Calculated properties

Calculations on Rb8SeSTe2 (P2/m) with DFT (r2SCAN) yield a volume of the conventional unit cell (12 atoms) of 559.2 Å³.
With DFT (r2SCAN), we obtain for Ag2TlO4 (I41/a) a volume of the conventional unit cell (Z = 4) of 355.9 Å³.
With PET-MAD-S 1.6 (machine-learned potential), we obtain for K2PdBr4 (P4/mmm) a volume of the conventional unit cell (7 atoms) of 237.6 Å³ and a volume per atom of 33.94 Å³.
With hybrid DFT (HSE06), we obtain for AgBaSe3Y (Cmcm, No. 63) a volume of the conventional unit cell (Z = 4) of 652.3 Å³.
With DFT (PBEsol), we obtain for CsIr2P2 (I4/mmm) a volume of the conventional unit cell of 217.7 Å³ and a number of atoms in the cell of 10.
With r2SCAN+rVV10, we obtain for NaSrHoBr6 (P-31c) a volume of the conventional unit cell of 596.3 Å³ and a number of formula units Z of 2.
With DFT-LDA, we obtain for SeTe2Zn3 (I-4m2, No. 119) a volume of the conventional unit cell (Z = 2) of 301.5 Å³.
Calculations on Ca2Ga2O5 (Ima2, No. 46) with DFT (r2SCAN) yield a volume of the conventional unit cell (36 atoms) of 434.7 Å³.
Calculations on Cu2In2Sb (P-3m1) with MACE-MPA-0 (machine-learned potential) yield a volume of the conventional unit cell of 108.0 Å³ and a number of formula units Z of 1.
With PBE+U, we obtain for ordered Mg0.5Zn0.5Te (P3m1, No. 156) a volume of the conventional unit cell of 381.6 Å³ and a number of atoms in the cell of 12.
Calculations on B2Cs2O6Zr (R-3m, No. 166) with DFT (r2SCAN) yield a volume of the conventional unit cell (hexagonal axes, 33 atoms) of 525.3 Å³.
Calculations on BiLa6Se8 (Fm-3m, No. 225) with hybrid DFT (HSE06) yield a volume of the conventional unit cell of 1788 Å³ and a number of formula units Z of 4.
With hybrid DFT (HSE06), we obtain for CoO4Sr2Zn (Pmc21, No. 26) a volume of the conventional unit cell (Z = 2) of 220.2 Å³.
With DFT (PBE), we obtain for FePt2Li (P4/mmm) (remark: not the ground state) a volume of the conventional unit cell of 55.37 Å³ and a number of atoms in the cell of 4.
With MACE-MPA-0 (machine-learned potential), we obtain for Mg2ZnZr2 (I4/mmm, No. 139) a volume of the conventional unit cell of 206.5 Å³, a number of atoms in the cell of 10 and a volume per atom of 20.65 Å³.
Calculations on HfN4TiZn2 (Pmc21, No. 26) with HSE06+D3 yield a volume of the conventional unit cell of 177.0 Å³, a number of formula units Z of 2 and a volume per atom of 11.06 Å³.
With r2SCAN+rVV10, we obtain for ZnGeAsP (I212121) a volume of the conventional unit cell of 335.2 Å³, a number of atoms in the cell of 16 and a volume per atom of 20.95 Å³.
Calculations on AlMn2Ni4Sb (P4/mmm, No. 123) with DFT (r2SCAN) yield a volume of the conventional unit cell (8 atoms) of 102.5 Å³ and a volume per atom of 12.81 Å³.
With DFT (PBEsol), we obtain for C4NiSc3 (Immm, No. 71) a volume of the conventional unit cell of 174.3 Å³ and a number of atoms in the cell of 16.
Calculations on Ag4Ca3Sr (P3m1, No. 156) with HISS yield a volume of the conventional unit cell of 272.2 Å³ and a number of formula units Z of 1.
With DFT (PBE), we obtain for MoNi (P-6m2) a volume of the conventional unit cell (2 atoms) of 26.79 Å³.
With DFT (r2SCAN), we obtain for Ta3Re (Fm-3m) a volume of the conventional unit cell (Z = 4) of 270.4 Å³ and a volume per atom of 16.90 Å³.
With r2SCAN+rVV10, we obtain for Ho7I12Pt (R-3, No. 148) a volume of the conventional unit cell (hexagonal axes, Z = 3) of 2143 Å³.
Calculations on ordered Ga0.875Al0.125Se (P3m1, No. 156) with HSE06+D3(BJ) yield a volume of the conventional unit cell of 377.9 Å³, a number of atoms in the cell of 16 and a volume per atom of 23.62 Å³.